With LDA, we obtain for Ti6As (P-31m) a wavenumber of the lowest-lying optical phonon at the Brillouin zone centre (negative if imaginary) of -58.16 cm-1.
Calculations on vanadium digermanide (Fddd) with PET-OMAD-S (machine-learned potential) yield a wavenumber of the lowest-lying optical phonon at the Brillouin zone centre (negative if imaginary) of 111.0 cm-1.
With PET-MAD-S 1.6+D3(BJ) (machine-learned potential), we obtain for HfI6Ru (P-31m) (+1.5% biaxial strain in the (0001) plane) a wavenumber of the lowest-lying optical phonon at the Brillouin zone centre (negative if imaginary) of 13.97 cm-1.
With PBEsol, we obtain for AlAsInP (Pmmn) a wavenumber of the lowest-lying optical phonon at the Brillouin zone centre (negative if imaginary) of -116.0 cm-1.